First-principles data

DFT-LDA predicts that cubic cadmium fluoride has a conventional cell volume of 147.2 Å³ and a number of formula units Z of 4.